AsPtSr (space group P6$_{3}$/mmc) by DFT (LDA) -> conventional cell volume 134.9 Å³, number of formula units Z 2, volume per atom 22.48 Å³
UAgSb2 (space group P4/nmm) by DFT-r2SCAN -> unit-cell volume (8 atoms) 201.8 Å³, volume per atom 25.22 Å³
Lu$_{3}$N$_{12}$SrZr$_{8}$ (space group P2/m) by DFT-r2SCAN -> unit cell volume 304.6 Å³, number of formula units Z 1
As$_{2}$In$_{4}$NSb (space group P3m1) by DFT (LDA) -> cell volume V 205.1 Å³, number of atoms in the cell 8
nickeline (AsNi) by DFT-PBE -> conventional cell volume (4 atoms) 58.21 Å³, volume per atom 14.55 Å³
ordered InTe$_{0.5}$Se$_{0.5}$ (space group Cm) by PBE+D3(BJ) -> unit-cell volume (24 atoms) 777.1 Å³
BaNiSr$_{2}$ (space group Cmcm) by r2SCAN+rVV10 -> unit cell volume 633.0 Å³, number of formula units Z 4
Cd$_{3}$SeTe$_{2}$ (space group C222) by DFT (LDA) -> conventional cell volume 336.8 Å³, number of atoms in the cell 12, volume per atom 28.07 Å³
AlSc4Zr (space group P4/mmm) by MACE-MPA-0 (machine-learned potential) -> cell volume 136.5 Å³, number of atoms in the cell 6
Hf2TaTiSi4 (space group Pm) by SevenNet-0 (machine-learned potential) -> unit cell volume 129.6 Å³, number of atoms in the cell 8, volume per atom 16.20 Å³
Na$_{7}$O$_{6}$P (space group Pna2$_{1}$) by DFT-r2SCAN -> unit cell volume (56 atoms) 753.8 Å³
Ag$_{6}$Fr$_{4}$S$_{5}$ (space group P31m) by r2SCAN+rVV10 -> volume of the unit cell (Z = 1) 505.9 Å³, volume per atom 33.73 Å³
Bi$_{2}$P$_{2}$Te$_{3}$ (space group C2/m) by DFT-PBEsol -> conventional cell volume (14 atoms) 377.1 Å³
ScAl3N4 (space group Pm-3m) by DFT-PBE -> cell volume 75.11 Å³, number of formula units Z 1
cubic CaO$_{3}$Si perovskite by AM05 -> unit-cell volume (Z = 1) 45.68 Å³
AuO$_{2}$PSr$_{3}$ (space group P3) by DFT-r2SCAN -> cell volume V 1315 Å³, number of atoms in the cell 63, volume per atom 20.87 Å³
Ba2LaCu3O7 (space group Pmmm) by PET-OMat-S (machine-learned potential) -> volume of the unit cell (Z = 1) 185.0 Å³
Mg$_{2}$MnSc$_{2}$ (space group I4/mmm) by DFT-PBEsol -> volume of the unit cell 198.1 Å³, number of formula units Z 2
Hg$_{2}$Mg$_{4}$S$_{3}$Se$_{3}$ (space group P3m1) by DFT-HSE06 -> unit-cell volume 306.5 Å³, number of formula units Z 1
Cl$_{2}$Mn$_{3}$O$_{8}$Sr$_{4}$ (space group I4/mmm) by DFT-r2SCAN -> unit cell volume (34 atoms) 479.7 Å³
Eu$_{3}$Ga$_{3}$Sn$_{4}$ (space group I$\bar{4}$3d) by PBE+U -> unit cell volume 1090 Å³, number of formula units Z 4
HfNb$_{2}$Se$_{6}$ (space group P$\bar{3}$1m) by vdW-DF-cx -> unit cell volume (9 atoms) 197.6 Å³
Ag$_{2}$Mn$_{2}$NiO$_{6}$ (space group R3) by SevenNet-0 (machine-learned potential) -> unit cell volume (hexagonal axes) 397.5 Å³, number of formula units Z 3, volume per atom 12.05 Å³
AuCo$_{2}$Fe$_{2}$Ga$_{2}$Ni (space group P$\bar{4}$m2) by SevenNet-l3i5 (machine-learned potential) -> conventional cell volume (Z = 1) 102.6 Å³
AgAuGe$_{2}$La (space group I$\bar{4}$m2) by DFT-PBEsol -> unit-cell volume 202.3 Å³, number of atoms in the cell 10
Al$_{2}$CoTi (space group Cmmm) by DFT-HSE06 -> conventional cell volume 108.0 Å³, number of formula units Z 2, volume per atom 13.50 Å³
Sb4Se3S3 (space group Pmc21) by r2SCAN+D4 -> volume of the conventional unit cell 522.8 Å³, number of formula units Z 2
ordered InSb$_{0.75}$P$_{0.25}$ (space group P$\bar{4}$3m) by PET-OMat-S (machine-learned potential) -> cell volume 270.6 Å³, number of atoms in the cell 8
α-P$_{4}$S$_{3}$ by BEEF-vdW -> unit cell volume (56 atoms) 1695 Å³, volume per atom 30.27 Å³
1T'''-MoS2 (space group P31m) by r2SCAN+rVV10 -> unit cell volume 166.4 Å³, number of formula units Z 3
Au$_{2}$BaSc (space group P4/mmm) by DFT-PBEsol -> cell volume V (4 atoms) 94.18 Å³
ScCrFe2C (space group P4/mmm) by DFT (LDA) -> unit cell volume 54.41 Å³, number of formula units Z 1